compound & symmetry & method & remark & result \\
\hline
Sb₂GaP₂As & P3m1 & PBE+D3(BJ) & doubtful: it relaxed to a cell whose proportions differ from the given one's by over 8% & volume of the unit cell 162.7 Å³; number of atoms in the cell 6 \\
Al₄N₂PAs & I4̄2m & DFT-r2SCAN & - & unit cell volume 243.3 Å³; number of atoms in the cell 16 \\
TaWN2 & Imm2 & DFT-PBE & - & volume of the unit cell (16 atoms) 169.8 Å³; volume per atom 10.61 Å³ \\
RbLiGeF₆ & P312 & r2SCANh & - & unit cell volume 137.2 Å³; number of atoms in the cell 9; volume per atom 15.24 Å³ \\
WC-type zirconium monotelluride & - & DFT-r2SCAN & - & cell volume V (Z = 1) 48.52 Å³ \\
Mg5S3Se2 & Cm & vdW-DF2 & - & volume of the unit cell 502.4 Å³; number of formula units Z 2; volume per atom 25.12 Å³ \\
Li₆MgSiAs₄ & I4̄2m & DFT-r2SCAN & - & unit cell volume 431.3 Å³; number of atoms in the cell 24 \\
CuAuSn & I4/mmm & DFT-r2SCAN & - & unit cell volume (Z = 4) 217.4 Å³; volume per atom 18.12 Å³ \\
Rh₂As₃ & Pbcn & DFT-PBE & - & volume of the unit cell (Z = 4) 355.4 Å³ \\
SrPbCdO2ICl & Cm & DFT-HSE06 & - & conventional cell volume (14 atoms) 349.3 Å³ \\
FeNi₂Te₄ & C2/m & DFT-PBEsol & - & volume of the conventional unit cell 268.2 Å³; number of atoms in the cell 14 \\
Ta₂Co₂Al & P4/mbm & MACE-MPA-0 (machine-learned potential) & - & unit-cell volume (Z = 2) 143.4 Å³ \\